formula & symmetry & theory & result \\
\hline
Mg$_{8}$IrCu$_{2}$ intermetallic & C2/m & r²SCAN & energy above hull 71 meV/atom; cohesive energy 2.72 eV/atom; states at Fermi level 0.34 per eV per atom; unenhanced Sommerfeld coefficient 8.8 mJ/(mol K²); density 4.28 g/cm³; formation energy with spin-orbit coupling -0.112 eV/atom \\
CsPtGa intermetallic & Cmme & r2SCAN+rVV10 & energy above hull 25 meV/atom; cohesive energy 3.75 eV/atom; states at Fermi level 0.40 per eV per atom; unenhanced Sommerfeld coefficient 2.85 mJ/(mol K²); density 5.25 g/cm³; formation energy with spin-orbit coupling -0.412 eV/atom \\
Sc7C2Cl10 & C2/m & r²SCAN & energy above hull 4 meV/atom; cohesive energy 5.03 eV/atom; states at Fermi level 0.23 per eV per atom; unenhanced Sommerfeld coefficient 10.3 mJ/(mol K²); density 2.97 g/cm³ \\
zirconium platinum selenide Zr$_{6}$PtSe$_{2}$ & P$\bar{6}$2m & r²SCAN & energy above hull 50 meV/atom; cohesive energy 5.92 eV/atom; states at Fermi level 0.41 per eV per atom; unenhanced Sommerfeld coefficient 8.64 mJ/(mol K²); density 8.23 g/cm³; formation energy with spin-orbit coupling -0.932 eV/atom \\
SrCa2YbSb2O & #107 & r2SCAN+rVV10 & energy above hull 26 meV/atom; cohesive energy 4.31 eV/atom; states at Fermi level 0.10 per eV per atom; unenhanced Sommerfeld coefficient 1.68 mJ/(mol K²); density 5.44 g/cm³; formation energy with spin-orbit coupling -1.861 eV/atom \\
MoFe14Al & Cmmm & r²SCAN & energy above hull 51 meV/atom; cohesive energy 4.66 eV/atom; states at Fermi level 0.56 per eV per atom; unenhanced Sommerfeld coefficient 21.3 mJ/(mol K²); density 7.79 g/cm³ \\
TiPtCu4 & F-43m & r²SCAN & energy above hull 39 meV/atom; cohesive energy 4.63 eV/atom; states at Fermi level 0.25 per eV per atom; unenhanced Sommerfeld coefficient 3.48 mJ/(mol K²); density 10.88 g/cm³; formation energy with spin-orbit coupling -0.298 eV/atom \\
Ba6Pd2HBr3 & C2/m & r2SCAN+rVV10 & energy above hull 55 meV/atom; cohesive energy 3.63 eV/atom; states at Fermi level 0.68 per eV per atom; unenhanced Sommerfeld coefficient 19.2 mJ/(mol K²); density 5.12 g/cm³ \\
CrPt$_{12}$In$_{3}$ intermetallic & P4/mmm & r²SCAN & energy above hull 1 meV/atom; cohesive energy 5.33 eV/atom; states at Fermi level 0.80 per eV per atom; unenhanced Sommerfeld coefficient 30.2 mJ/(mol K²); density 17.94 g/cm³; formation energy with spin-orbit coupling -0.378 eV/atom \\
CrCo$_{2}$Ir intermetallic & P4/mmm & r²SCAN & energy above hull 93 meV/atom; cohesive energy 5.05 eV/atom; states at Fermi level 0.67 per eV per atom; unenhanced Sommerfeld coefficient 6.36 mJ/(mol K²); density 12.25 g/cm³; formation energy with spin-orbit coupling -0.032 eV/atom \\
CaLaGa intermetallic & P6$_{3}$/mmc & r²SCAN & energy above hull 0.0 meV/atom; cohesive energy 3.47 eV/atom; states at Fermi level 0.11 per eV per atom; unenhanced Sommerfeld coefficient 0.78 mJ/(mol K²); density 4.78 g/cm³ \\
lanthanum cobalt iridium nitride La$_{2}$CoIrN & P4/mmm & r²SCAN & energy above hull 177 meV/atom; cohesive energy 5.66 eV/atom; states at Fermi level 0.36 per eV per atom; unenhanced Sommerfeld coefficient 4.20 mJ/(mol K²); density 9.30 g/cm³; formation energy with spin-orbit coupling -0.742 eV/atom \\
ZrSn3 & Cmcm & r²SCAN & energy above hull 91 meV/atom; cohesive energy 4.10 eV/atom; states at Fermi level 0.32 per eV per atom; unenhanced Sommerfeld coefficient 3.04 mJ/(mol K²); density 7.65 g/cm³; formation energy with spin-orbit coupling -0.235 eV/atom \\
CoNi3 & I4/mmm & r²SCAN & energy above hull 22 meV/atom; cohesive energy 4.66 eV/atom; states at Fermi level 0.93 per eV per atom; unenhanced Sommerfeld coefficient 8.76 mJ/(mol K²); density 9.22 g/cm³ \\
MgCuAu4 & C2/m, No. 12 & r²SCAN & energy above hull 39 meV/atom; cohesive energy 3.47 eV/atom; states at Fermi level 0.28 per eV per atom; unenhanced Sommerfeld coefficient 3.96 mJ/(mol K²); density 14.72 g/cm³; formation energy with spin-orbit coupling -0.256 eV/atom \\
Heusler Ni$_{2}$MnAl & - & r²SCAN & energy above hull 0.0 meV/atom; cohesive energy 4.53 eV/atom; states at Fermi level 0.77 per eV per atom; unenhanced Sommerfeld coefficient 7.24 mJ/(mol K²); density 6.91 g/cm³ \\
CuAu2Sn4 & C2/m & r²SCAN & energy above hull 41 meV/atom; cohesive energy 3.44 eV/atom; states at Fermi level 0.37 per eV per atom; unenhanced Sommerfeld coefficient 6.16 mJ/(mol K²); density 9.75 g/cm³; formation energy with spin-orbit coupling -0.053 eV/atom \\
Ca$_{3}$Au$_{2}$Al$_{3}$ intermetallic & Pnma & r²SCAN & energy above hull 71 meV/atom; cohesive energy 3.55 eV/atom; states at Fermi level 0.58 per eV per atom; unenhanced Sommerfeld coefficient 10.96 mJ/(mol K²); density 5.29 g/cm³; formation energy with spin-orbit coupling -0.594 eV/atom \\
Mg$_{3}$AgIn intermetallic & Pm$\bar{3}$m & r²SCAN & energy above hull 44 meV/atom; cohesive energy 2.20 eV/atom; states at Fermi level 0.29 per eV per atom; unenhanced Sommerfeld coefficient 3.40 mJ/(mol K²); density 4.66 g/cm³ \\
CaMg4Sn5 & P4/mmm & r²SCAN & energy above hull 156 meV/atom; cohesive energy 2.69 eV/atom; states at Fermi level 0.45 per eV per atom; unenhanced Sommerfeld coefficient 10.6 mJ/(mol K²); density 4.91 g/cm³; formation energy with spin-orbit coupling -0.164 eV/atom \\
Pd5Cu6Zn & Immm & r²SCAN & energy above hull 52 meV/atom; cohesive energy 3.95 eV/atom; states at Fermi level 0.31 per eV per atom; unenhanced Sommerfeld coefficient 8.6 mJ/(mol K²); density 10.32 g/cm³ \\
V$_{2}$Ga$_{3}$ intermetallic & P4/m & r²SCAN & energy above hull 78 meV/atom; cohesive energy 3.80 eV/atom; states at Fermi level 0.45 per eV per atom; unenhanced Sommerfeld coefficient 5.35 mJ/(mol K²); density 7.22 g/cm³ \\
Ag$_{8}$Au$_{4}$Bi intermetallic & Pmm2 & r²SCAN & energy above hull 83 meV/atom; cohesive energy 2.97 eV/atom; states at Fermi level 0.27 per eV per atom; unenhanced Sommerfeld coefficient 8.3 mJ/(mol K²); density 12.44 g/cm³; formation energy with spin-orbit coupling 0.025 eV/atom \\
strontium tin selenide SrSn$_{3}$Se$_{4}$ & Cmmm & r2SCAN+rVV10 & energy above hull 63 meV/atom; cohesive energy 3.79 eV/atom; states at Fermi level 0.002 per eV per atom; unenhanced Sommerfeld coefficient 0.040 mJ/(mol K²); density 5.63 g/cm³; formation energy with spin-orbit coupling -0.884 eV/atom \\